DFT results

monoclinic InAl2As3 in Cc, monoclinic, tin substituting for indium
functional: r2SCAN+rVV10 with HSE06 band edges
PL FWHM (300 K, hole capture, initial charge 0): 0.25 eV

tetragonal Ga2CO in P-4m2, tetragonal
functional: PET-OMat-S (machine-learned potential)
frequency of the lowest Γ-point optical mode (negative values denote imaginary frequencies): 169.1 cm-1
average κL at 300 K: 23.29 W/m·K
basal-plane (⊥ c) lattice thermal conductivity at T = 300 K: 26.52 W/m·K
c-axis phonon thermal conductivity κph at T = 300 K: 16.82 W/m·K
average κL at 300 K (isotopically pure): 23.85 W/m·K

La2Rh2Al in C2/c
functional: r2SCAN
real part ε1 of the complex permittivity for 633 nm light: 0.21
optical dielectric constant (imaginary part, 633 nm): 19

monoclinic In2Te2S in C2/m, monoclinic, mobile holes (h⁺)
functional: HSE06 + SOC
S at carrier concentration 1e+18 cm⁻³ and T = 900 K: 638 μV/K
S at carrier concentration 1e+19 cm⁻³ and T = 900 K: 440 μV/K
S at carrier concentration 1e+20 cm⁻³ and T = 900 K: 249 μV/K
S at carrier concentration 1e+21 cm⁻³ and T = 900 K: 96 μV/K

crystalline Mo3HfN4 on amorphous ZrO2 with 7 O/nm² between them
functional: r2SCAN
remark: a learned potential made the glass; this method failed its lab check
gate electrode EWF: 3.797 eV

PmNpO4 in P4/mbm
functional: r2SCAN shifted to the HSE06 gap
n⊥c (λ = 589 nm): 2.24
c-axis refractive index at 589 nm: 2.21

tetragonal MnMoO4 in I-4, tetragonal
functional: HSE06
magnitude of the largest Mn magnetic moment within atomic spheres: 4.02 Bohr magnetons

orthorhombic Y2MgFe2 in Cmmm, orthorhombic
functional: r2SCAN
V/N: 22.3 Å³ per atom

orthorhombic ScBiAs2O8 in Pnc2, orthorhombic
functional: PBEsol
V/N: 11.8 Å³ per atom

trigonal CsKZrCl6 in P-31c, trigonal
functional: r2SCAN+rVV10 shifted to the HSE06 gap
n∞: 1.65
ion-clamped dielectric constant: 2.72
optical constant n at 589 nm: 1.68
optical anisotropy Δn in the long-wavelength limit: 0.006
birefringence Δn at 589 nm: 0.006
constringence: 29

trigonal Li2TiN2 in P-3m1, trigonal, uniaxial [1-100] strain of +1.2%
functional: PBEsol
E(ε) − E(0): 1.248 meV/atom
longitudinal stress in uniaxial tension (+) or compression (−): 4.104 GPa

tetragonal Cu6NbVTe8 in P-42m, tetragonal, vanadium-on-niobium antisite, optimal growth conditions for forming the defect
functional: r2SCAN+rVV10 with HSE06 band edges
formation energy with the Fermi level at midgap: -0.01 eV